Q: What does DFT (r2SCAN) give for Ga5AlN4P2 (P3m1)?
A: The unit cell volume is 166.8 Å³ and the number of formula units Z is 1.

Task: estimate the r2SCAN+rVV10 result for Cs2YInBr6 (cesium yttrium indium bromide) (P21/c, monoclinic).
Answer: unit cell volume (20 atoms) 777.8 Å³ and volume per atom 38.89 Å³

Task: estimate the SevenNet-0 (machine-learned potential) result for Cs2PuO2Br4 (C2/m, monoclinic).
Answer: unit cell volume (18 atoms) 638.5 Å³

Q: What does MACE-MPA-0 (machine-learned potential) give for MgCdZn2O4 (magnesium cadmium zinc oxide) (Pm, monoclinic)?
A: The unit cell volume is 139.3 Å³ and the number of atoms in the cell is 8.

Task: estimate the PET-OMat-S+D3(BJ) (machine-learned potential) result for Ga8TeSSe6 (Cm).
Answer: unit cell volume 792.3 Å³ and number of formula units Z 2

Q: What does revPBE+D3(BJ) give for ilmenite-type MgGeO3?
A: The unit cell volume (hexagonal axes, 30 atoms) is 299.0 Å³ and the volume per atom is 9.966 Å³.

Task: estimate the optPBE-vdW result for W4MoGe3 (tungsten molybdenum germanide) (I4/mcm, tetragonal).
Answer: unit cell volume 496.0 Å³ and number of formula units Z 4

Q: What does PET-OMat-S (machine-learned potential) give for YPdC2 (yttrium palladium carbide) (Amm2, orthorhombic)?
A: The unit cell volume (Z = 2) is 110.3 Å³.

Q: What does DFT-PBEsol give for LiNiAlSi (F-43m)?
A: The unit cell volume is 187.0 Å³ and the number of formula units Z is 4.

Q: What does DFT-PBEsol give for HgS (mercury sulfide) (P3m1, trigonal)?
A: The unit cell volume (16 atoms) is 405.9 Å³ and the volume per atom is 25.37 Å³.

Q: What does r2SCAN+rVV10 give for Sc2RuZn intermetallic (P4/mmm, tetragonal)?
A: The unit cell volume (Z = 1) is 69.12 Å³ and the volume per atom is 17.28 Å³.

Task: estimate the DFT (r2SCAN) result for ThNiZnGe2 (thorium nickel zinc germanide) (I-4m2, tetragonal).
Answer: unit cell volume 176.2 Å³, number of atoms in the cell 10 and volume per atom 17.62 Å³

Q: What does hybrid DFT (HSE06) give for TiPt3 intermetallic (I4/mmm, tetragonal)?
A: The unit cell volume (Z = 2) is 119.9 Å³ and the volume per atom is 14.98 Å³.

Task: estimate the DFT (r2SCAN) result for ReIrSi2 (Fm-3m).
Answer: unit cell volume 206.2 Å³, number of formula units Z 4 and volume per atom 12.89 Å³

Task: estimate the MACE-MPA-0 (machine-learned potential) result for TiSiC2 (R3m, rhombohedral).
Answer: unit cell volume (hexagonal axes, Z = 3) 141.4 Å³

Q: What does SevenNet-l3i5 (machine-learned potential) give for La6Zn4AlIn (I4/mmm)?
A: The unit cell volume (24 atoms) is 660.1 Å³.

Task: estimate the DFT (r2SCAN) result for MgCdTe2 (magnesium cadmium telluride) (P-4m2, tetragonal).
Answer: unit cell volume 275.8 Å³ and number of formula units Z 2

Task: estimate the DFT (r2SCAN) result for Ba2In6Sn intermetallic (P-3m1, trigonal).
Answer: unit cell volume (9 atoms) 272.9 Å³

Q: What does rVV10 give for Ge3S4Se2 (C2/m)?
A: The unit cell volume (18 atoms) is 389.5 Å³ and the volume per atom is 21.64 Å³.

Task: estimate the B3PW91 result for CaMgO2 (P4/nmm).
Answer: unit cell volume 102.2 Å³ and number of atoms in the cell 8

Task: estimate the r2SCAN+rVV10 result for CaBi2 intermetallic (C2/m, monoclinic).
Answer: unit cell volume 383.0 Å³ and number of formula units Z 4

Task: estimate the MACE-MPA-0 (machine-learned potential) result for NbMo3 intermetallic (Fm-3m, cubic).
Answer: unit cell volume 260.7 Å³, number of formula units Z 4 and volume per atom 16.29 Å³

Task: estimate the DFT (r2SCAN) result for NdMo2SbO9 (C2/c, monoclinic).
Answer: unit cell volume 1722 Å³ and number of formula units Z 8

Q: What does DFT (LDA) give for Hg2BeSeTe2 (P3m1, trigonal)?
A: The unit cell volume is 165.7 Å³ and the number of formula units Z is 1.

Q: What does DFT-PBEsol give for PbIn2Se2Te2 (I-4m2)?
A: The unit cell volume is 416.3 Å³ and the number of atoms in the cell is 14.

Task: estimate the r2SCAN+U result for alpha-VO(TeO3) (P21/c).
Answer: unit cell volume (24 atoms) 308.2 Å³

Task: estimate the r2SCAN+rVV10 result for NaAlS2 (sodium aluminum sulfide) (Cc, monoclinic).
Answer: unit cell volume (Z = 16) 1348 Å³ and volume per atom 21.06 Å³

Q: What does DFT (r2SCAN) give for Sm2Ir2Cd intermetallic (Immm, orthorhombic)?
A: The unit cell volume is 221.5 Å³ and the number of atoms in the cell is 10.

Q: What does r2SCAN+rVV10 give for Rb2MgThTe4 (rubidium magnesium thorium telluride) (P2/m, monoclinic)?
A: The unit cell volume is 296.2 Å³ and the number of atoms in the cell is 8.

Q: What does DFT (r2SCAN) give for In2ScAlN4 (indium scandium aluminum nitride) (I-4, tetragonal)?
A: The unit cell volume is 221.9 Å³ and the number of formula units Z is 2.

Q: What does rSCAN give for RbKH2Cl4 (I422, tetragonal)?
A: The unit cell volume is 391.1 Å³ and the number of formula units Z is 2.

Q: What does DFT (r2SCAN) give for Pd5GeBi (P4/mmm)?
A: The unit cell volume (Z = 1) is 117.8 Å³.